First-principles data

## LiSmS2 [I4_1/amd, no. 141]
the Wannier-Mott model (on r2SCAN's masses and permittivity) results
remark: by the Wannier-Mott model; 4f levels left out
calculated binding energy of the exciton that the optical gap counts: 0.09 eV